PBE run on Al₂RhTa (space group No. 123) finished: unit-cell volume (Z = 1) = 61.88 Å³
r²SCAN+rVV10 run on Cl₃ITa (space group No. 71) finished: unit-cell volume (20 atoms) = 559.2 Å³
r2SCAN run on AuGe₃La₂Zn₄ (space group No. 115) finished: unit-cell volume (Z = 1) = 197.7 Å³
HSE06 run on KNaO (space group No. 215) finished: unit-cell volume = 213.4 Å³, number of formula units Z = 4, volume per atom = 17.78 Å³
r2SCAN run on wurtzite HgSe finished: unit-cell volume = 118.3 Å³, number of atoms in the cell = 4, volume per atom = 29.59 Å³
HSE06 run on GaO₆Sc₃ (space group No. 148) finished: unit-cell volume (hexagonal axes) = 680.4 Å³, number of atoms in the cell = 60, volume per atom = 11.34 Å³
r2SCAN run on Pd₂SnZr (space group No. 194) finished: unit-cell volume (Z = 2) = 148.5 Å³
PBEsol run on AuBiGe (space group No. 156) finished: unit-cell volume (3 atoms) = 69.85 Å³